First-principles data

formula  symmetry  system  method  remark  highest zone-center phonon [cm⁻¹]
AgGaTe2  I-42d  -0.75% uniaxial strain along [110]  r²SCAN  without LO-TO splitting  201
In2Al2P3As  R3m  +3% equibiaxial strain in (0001), other strain components zero  PET-OMAD-S (machine-learned potential)  without LO-TO splitting  411
C14 YMg2  P63/mmc  -  r²SCAN  without LO-TO splitting  324
ZnSm2Y  P4mm  using the MgSm2Y cell parameters  PBEsol  without LO-TO splitting  132